First-principles data

Ba2Sn3O8 in C2/m, interstitial O
functional: r²SCAN with HSE06 band edges
PL FWHM (300 K, electron capture, initial charge +1): 0.69 eV

SrY2Si3O10 in P-1, Sr vacancy
functional: r²SCAN with HSE06 band edges
PL FWHM (300 K, electron capture, initial charge -1): 0.79 eV

Sr2InTaO6 in C2/m, no. 12, Ta-on-In antisite
functional: r²SCAN with HSE06 band edges
PL FWHM (300 K, hole capture, initial charge +1): 0.67 eV

Na3SbO3 in I-43m, no. 217, N substituting for O
functional: r²SCAN with HSE06 band edges
remark: further charges may be stable
PL FWHM (300 K, electron capture, initial charge 0): 0.45 eV

ordered In0.5Ga0.5N in Pmc2_1, no. 26, Fe substituting for Ga
functional: r²SCAN with HSE06 band edges
PL FWHM (300 K, electron capture, initial charge +1): 0.44 eV

lead uranate in Pbcm, no. 57, F substituting for O, Wyckoff position 8e at (0.3, 0.09, 0.58)
functional: r²SCAN with HSE06 band edges
PL FWHM (300 K, hole capture, initial charge 0): 0.62 eV

K3Al2As3 in P21/m, Pr on K's site, site 2e at 0.03 0.25 0.15
functional: r²SCAN+rVV10 with HSE06 band edges
remark: further charges may be stable
PL FWHM (300 K, hole capture, initial charge +1): 0.26 eV

Sr3SbBO3 in P6_3/mmc, no. 194, Tb substituting for Sr, Wyck. 2b, frac. coords. 0 0 0.25
functional: r²SCAN with HSE06 band edges
remark: further charges may be stable
PL FWHM (300 K, hole capture, initial charge 0): 0.38 eV

ordered ZnGe0.5Si0.5N2 in I-4, no. 82, Ni substituting for Zn, Wyck. 2c, x/a = 0, y/b = 0.5, z/c = 0.25
functional: r²SCAN with HSE06 band edges
PL FWHM (300 K, electron capture, initial charge +1): 0.44 eV

IrP3O9 in P-1, no. 2, vacancy on the Ir sublattice, position 1a, x/a = 0, y/b = 0, z/c = 0
functional: r²SCAN with HSE06 band edges
remark: further charges may be stable
PL FWHM (300 K, electron capture, initial charge -2): 0.67 eV

Cd2GeSiP4 in I-4, Sb on Ge's site
functional: r²SCAN with HSE06 band edges
PL FWHM (300 K, hole capture, initial charge 0): 0.29 eV

alpha-trisilicon tetranitride, B substituting for N, position 2a, x/a = 0, y/b = 0, z/c = 0.29
functional: hybrid DFT (HSE06)
PL FWHM (300 K, hole capture, initial charge -1): 0.77 eV

diberyllium carbide in Fm-3m, no. 225, vanadium substituting for Be
functional: r²SCAN with HSE06 band edges
PL FWHM (300 K, electron capture, initial charge +2): 0.53 eV

LaSiBO5 in P3_1, no. 144, Ge substituting for B
functional: r²SCAN with HSE06 band edges
PL FWHM (300 K, electron capture, initial charge 0): 0.86 eV

Ba3Ti2O7 in Fmm2, Ba vacancy, site 8c at 0 0.18 0.0
functional: r²SCAN with HSE06 band edges
remark: further charges may be stable
PL FWHM (300 K, electron capture, initial charge -1): 0.67 eV

AgGaS2 in Pna21, Ga on Ag's site
functional: r²SCAN with HSE06 band edges
remark: further charges may be stable
PL FWHM (300 K, hole capture, initial charge 0): 0.49 eV

yttrium oxyorthosilicate in P2_1/c, no. 14, Al substituting for Si
functional: r²SCAN with HSE06 band edges
remark: further charges may be stable
PL FWHM (300 K, electron capture, initial charge 0): 0.72 eV

Tb3WO6(BO3) in P6_3, no. 173, Si substituting for B
functional: r²SCAN with HSE06 band edges
PL FWHM (300 K, hole capture, initial charge 0): 0.91 eV

tetragonal barium metatitanate in P4mm, no. 99, Mo substituting for Ba
functional: DD-RSH-CAM
remark: By its imaginary polar vibration the perfect crystal would distort at 0 K, and these numbers are for the undistorted form
PL FWHM (300 K, electron capture, initial charge +4): 0.78 eV

BiGa2S4 in P4/nnc, no. 126, F substituting for S
functional: r²SCAN with HSE06 band edges
remark: further charges may be stable
PL FWHM (300 K, hole capture, initial charge -1): 0.56 eV

BaIn2Se4 in Fddd, no. 70, In self-interstitial
functional: r²SCAN+rVV10 with HSE06 band edges
remark: further charges may be stable
PL FWHM (300 K, electron capture, initial charge +3): 0.56 eV

anatase titanium(IV) oxide in I4_1/amd, no. 141, Fe substituting for Ti
functional: hybrid DFT (HSE06)
PL FWHM (300 K, electron capture, initial charge 0): 0.74 eV

KNdS2 in R-3m, no. 166, P substituting for S
functional: r²SCAN+rVV10 with HSE06 band edges
remark: further charges may be stable
PL FWHM (300 K, electron capture, initial charge 0): 0.40 eV

Ba2SiSe4 in P21/m, P on Si's site
functional: r²SCAN+rVV10 with HSE06 band edges
remark: further charges may be stable
PL FWHM (300 K, hole capture, initial charge -1): 0.47 eV

NdBi2O4Br in P4/mmm, no. 123, Mn substituting for Nd
functional: r²SCAN with HSE06 band edges
remark: further charges may be stable
PL FWHM (300 K, electron capture, initial charge +3): 0.58 eV

strontium metaniobate in P2_1/c, no. 14, Mn substituting for Nb, Wyckoff position 4e at (0.01, 0.53, 0.14)
functional: r²SCAN with HSE06 band edges
PL FWHM (300 K, electron capture, initial charge 0): 0.66 eV

CaGe2O5 in Pbam, O vacancy, site 4f at 0 0.5 0.29
functional: r²SCAN with HSE06 band edges
remark: further charges may be stable
PL FWHM (300 K, hole capture, initial charge 0): 0.75 eV

Li7NbO6 in R3, no. 146, Mg substituting for Li, position 3a, x/a = 0, y/b = 0, z/c = 0
functional: r²SCAN with HSE06 band edges
remark: further charges may be stable; The perfect crystal gains by a distortion that a defect or a carrier set off in another calculation, so it is probably unstable at 0 K, and these numbers are for the undistorted form
PL FWHM (300 K, hole capture, initial charge 0): 0.73 eV